{"compound": "CsSe₂Y", "space_group": "P6₃/mmc", "method": "GGA-PBE", "unit cell volume [Å³]": 263.4, "number of formula units Z": 2}
{"compound": "Cl₅CsLi₃Na", "space_group": "Pmc2₁", "method": "r²SCAN", "conventional cell volume [Å³]": 491.0, "number of atoms in the cell": 20}
{"compound": "L12 Al₃Sc", "method": "GGA-PBE", "volume of the unit cell (Z = 1) [Å³]": 69.23}
{"compound": "thortveitite-type Mg₂O₇P₂", "method": "r²SCAN", "unit cell volume (22 atoms) [Å³]": 232.6}
{"compound": "AsLiPd₂", "space_group": "Fm3̄m", "method": "GGA-PBEsol", "unit-cell volume (16 atoms) [Å³]": 220.8}
{"compound": "CTe₂Y₃", "space_group": "Immm", "method": "r2SCAN+rVV10", "unit cell volume (12 atoms) [Å³]": 295.6, "volume per atom [Å³]": 24.63}
{"compound": "CuNi4O5", "space_group": "I4/m", "method": "GGA-PBE", "volume of the unit cell [Å³]": 187.6, "number of formula units Z": 2}
{"compound": "CuAgCdGeS2Te2", "space_group": "P1", "method": "LDA", "volume of the unit cell [Å³]": 192.2, "number of formula units Z": 1, "volume per atom [Å³]": 24.03}
{"compound": "AgMg₂NpO₆", "space_group": "R3", "method": "r²SCAN", "unit-cell volume (hexagonal axes, Z = 3) [Å³]": 369.3, "volume per atom [Å³]": 12.31}
{"compound": "CsGaS₂-mC16", "method": "GGA-PBE", "cell volume V (16 atoms) [Å³]": 530.1, "volume per atom [Å³]": 33.13}
{"compound": "As₂MnV", "space_group": "P3̄m1", "method": "GGA-PBEsol", "unit cell volume [Å³]": 59.72, "number of atoms in the cell": 4, "volume per atom [Å³]": 14.93}
{"compound": "Ni", "space_group": "Fm-3m", "method": "GGA-PBE", "unit cell volume (4 atoms) [Å³]": 43.56}
{"compound": "Gd₂Na₂Sb₂Se₉", "space_group": "C2/m", "method": "r2SCAN+rVV10", "unit-cell volume [Å³]": 3109, "number of atoms in the cell": 120, "volume per atom [Å³]": 25.91}
{"compound": "Nb2GaC MAX phase", "space_group": "P63/mmc", "method": "GGA-PBEsol", "conventional cell volume [Å³]": 113.4, "number of formula units Z": 2}
{"compound": "Cr₃ScW₂", "space_group": "Cm", "method": "HSE06", "cell volume V [Å³]": 170.5, "number of formula units Z": 2}
{"compound": "HfO₁₀Ti₄", "space_group": "P4̄2₁m", "method": "r²SCAN", "conventional cell volume [Å³]": 325.2, "number of formula units Z": 2}